When Cd3ZnSe4 (space group P-43m) is calculated with r2SCAN+rVV10 and r2SCAN, the centre wavenumber of the strongest Raman band is 51 cm⁻¹, the percentage contribution of the strongest mode to the total integrated Raman intensity is 74, the Raman efficiency of the strongest peak is 510 ×10⁻⁹ per cm per sr, the Raman efficiency summed over all modes is 680 ×10⁻⁹ per cm per sr and the isotropic average of the electronic dielectric tensor is 6.53.